Simulation summary

| compound | symmetry | functional | remark | result |
|---|---|---|---|---|
| ScAlBN3 | P-3m1 | DFT-PBEsol | - | volume of the conventional unit cell 122.1 Å³; number of formula units Z 2 |
| Mn<sub>4</sub>STe<sub>3</sub> | No. 160 | DFT-r2SCAN | not the ground state | volume of the conventional unit cell (hexagonal axes, 24 atoms) 712.7 Å³ |
| SrAgBiCl6 | P-31c | r²SCAN+rVV10 | - | volume of the conventional unit cell 508.3 Å³; number of atoms in the cell 18 |
| CsInBr<sub>3</sub> (cesium indium bromide) | No. 2 | DFT-r2SCAN | - | volume of the conventional unit cell 436.9 Å³; number of atoms in the cell 10 |
| La<sub>3</sub>Al<sub>4</sub>Ge<sub>2</sub> (lanthanum aluminum germanide) | No. 189 | LAK | - | volume of the conventional unit cell 213.6 Å³; number of formula units Z 1 |
| ZrHfAs<sub>2</sub>S<sub>2</sub> | No. 44 | DFT-r2SCAN | - | volume of the conventional unit cell 229.6 Å³; number of atoms in the cell 12 |
| KInGe4Se6S4 | C2221 | r²SCAN+rVV10 | - | volume of the conventional unit cell 1884 Å³; number of formula units Z 4; volume per atom 29.44 Å³ |
| Y2UTe6 | Immm | DFT-PBE | - | volume of the conventional unit cell (18 atoms) 570.4 Å³ |
| Nb8Rh | Fmmm | DFT-r2SCAN | - | volume of the conventional unit cell 627.4 Å³; number of atoms in the cell 36 |
| ZrSiO<sub>4</sub> (zirconium(IV) silicate) | No. 115 | DFT-PBEsol | - | volume of the conventional unit cell (6 atoms) 60.08 Å³ |
| AgGaSe<sub>2</sub> (silver selenogallate) | No. 115 | DFT-PBEsol | - | volume of the conventional unit cell 97.22 Å³; number of atoms in the cell 4 |
| Nb<sub>3</sub>TaN<sub>4</sub>O<sub>4</sub> | No. 8 | PBE0 | - | volume of the conventional unit cell 320.0 Å³; number of formula units Z 2 |
| TiWInC (titanium tungsten indium carbide) | No. 186 | HSE03 | - | volume of the conventional unit cell (Z = 2) 115.8 Å³; volume per atom 14.47 Å³ |
| CeScSi-type TiGdGe | - | PET-OMat-S (machine-learned potential) | - | volume of the conventional unit cell 258.8 Å³; number of formula units Z 4; volume per atom 21.57 Å³ |
| 312 MAX phase Ti<sub>3</sub>C<sub>2</sub>Ge | - | DFT-r2SCAN | - | volume of the conventional unit cell 147.6 Å³; number of formula units Z 2 |
| Cu<sub>2</sub>SiSe<sub>3</sub> | No. 9 | AM05 | - | volume of the conventional unit cell (24 atoms) 505.5 Å³; volume per atom 21.06 Å³ |